First-principles data

With vdW-DF-C09, we obtain for the Ptᵢ⁰ defect in 1T-PtSe₂ (space group P3̄m1, #164) (simulation box of 27 atoms) a density of states within about 0.4 eV of the Fermi energy of 0.346 states/eV per atom.
Calculations on HfPd3Te2Se6 (space group P1) with r2SCAN-L yield a density of states within about 0.4 eV of the Fermi energy of 0.348 states/eV per atom.
With DFT (LDA), we obtain for the Bi(Sn) defect (site 1 of 2) in a sheet of Sn₃Se₄ (1 of 12 replaced) (remark: doubtful: the cells may differ in a second way, such as a distortion that only some of them made, so their differences needn't come from the stated change) a density of states within about 0.4 eV of the Fermi energy of 0.454 states/eV per atom.
Calculations on the Va(Hf)⁰ defect (site 3 of 3) in Hf₆VC₇ (space group C2/m, #12) (simulation box of 42 atoms) with vdW-DF3-opt2 (remark: doubtful: the average over energy may be far from the value at the Fermi level itself, and can even change the other way) yield a density of states within about 0.4 eV of the Fermi energy of 0.240 states/eV per atom.
With DFT-PBEsol, we obtain for NbMo3Se5Te3 (space group P3m1) a density of states within about 0.4 eV of the Fermi energy of 0.262 states/eV per atom and a maximum spin magnetic moment on a single atom of 0.000 μB.
With LDA (VWN), we obtain for Ru₂NiCuAl₂ (space group P4mm, #99) (pressure: 20 GPa) a density of states within about 0.4 eV of the Fermi energy of 0.781 states/eV per atom.
With rev-vdW-DF2, we obtain for HfPtTe₄ (space group P1, #1) a density of states within about 0.4 eV of the Fermi energy of 0.308 states/eV per atom.
With DFT-PBEsol, we obtain for Mg2CeSi2 (space group P4/mmm) (remark: doubtful: the average over energy may be far from the value at the Fermi level itself, and can even change the other way) a density of states within about 0.4 eV of the Fermi energy of 1.815 states/eV per atom.
With vdW-DF-C09, we obtain for Co₆NiTa₂Ti₂ (space group P3m1, #156) a density of states within about 0.4 eV of the Fermi energy of 0.935 states/eV per atom.
Calculations on the Hg(Al) defect (site 4 of 4) in Ag₅Cu₂Al₇ (space group P6̄m2, #187) (3.57% Hg doping) with HISS (remark: doubtful: differences from other cells or methods may come from unequal k-meshes, smearings or other settings) yield a density of states within about 0.4 eV of the Fermi energy of 0.181 states/eV per atom.
With DFT-PBEsol, we obtain for a neutral C vacancy in Ti4C2AsSe (space group P-6m2) (32-atom cell) a density of states within about 0.4 eV of the Fermi energy of 0.483 states/eV per atom.
Calculations on the v(Pt)⁰ defect (next to 4 Pt and 8 Rh) in Rh₂Pt₃ (space group I4/mmm, #139) (simulation box of 45 atoms) with hybrid DFT (HSE06) yield a density of states within about 0.4 eV of the Fermi energy of 1.065 states/eV per atom.
With AM05, we obtain for Sr₂NiAu₃Zn₄ (space group Amm2, #38) a density of states within about 0.4 eV of the Fermi energy of 0.471 states/eV per atom and an enthalpy of mixing ΔH_mix from the I4/mmm end members SrAu₂Zn₂ and SrNi₂Zn₂ of -8.614 meV per atom.
With DFT-PBEsol, we obtain for TaV3Ir2Co4 (space group Cmmm) a density of states within about 0.4 eV of the Fermi energy of 0.967 states/eV per atom.
Calculations on NiGe (space group P6/mmm, #191) with DFT-PBEsol yield a density of states within about 0.4 eV of the Fermi energy of 0.615 states/eV per atom.
Calculations on In₄NP₂Sb (space group P3m1, #156) (P3m1 chemical order, 10% hetero-pairs) with DFT (LDA) yield a density of states within about 0.4 eV of the Fermi energy of 0.117 states/eV per atom.